WRe₃Se₂Te₆ [P3m1]
functional: rev-vdW-DF2
unit cell volume (12 atoms): 291.9 Å³
volume per atom: 24.33 Å³

Zn₂GeSe₄ [I4̄]
functional: r2SCAN+rVV10
unit-cell volume (Z = 2): 327.6 Å³

rock-salt YP [Fm3̄m]
functional: PET-OMAD-S (machine-learned potential)
cell volume (Z = 4): 175.9 Å³

Ce₂IrGe [P2₁/m]
functional: PBEsol
unit cell volume: 180.5 Å³
number of formula units Z: 2

L21 Fe₂VSi
functional: r2SCAN
conventional cell volume (Z = 4): 178.2 Å³

Co₃Ni₂Si₁₀ [Immm]
functional: PBE
unit cell volume: 388.5 Å³
number of atoms in the cell: 30
volume per atom: 12.95 Å³

W6Cu7 [R-3m]
functional: PBEsol
conventional cell volume (hexagonal axes): 509.8 Å³
number of formula units Z: 3

Mg₃Al₂N₄ [C2/c]
functional: PBE
unit cell volume (36 atoms): 397.9 Å³
volume per atom: 11.05 Å³

MgNiCo3O8 [R-3m]
functional: r2SCAN+U
unit-cell volume (hexagonal axes): 409.5 Å³
number of atoms in the cell: 39
volume per atom: 10.50 Å³

Al₂PSb [R3m]
functional: SevenNet-0 (machine-learned potential)
unit cell volume (hexagonal axes): 297.4 Å³
number of formula units Z: 3

V₂MoSnH [Ama2]
functional: r2SCAN
unit cell volume (Z = 4): 256.8 Å³
volume per atom: 12.84 Å³

PtAg₅ [P3̄m1]
functional: MACE-MPA-0 (machine-learned potential)
unit cell volume (6 atoms): 104.1 Å³
volume per atom: 17.36 Å³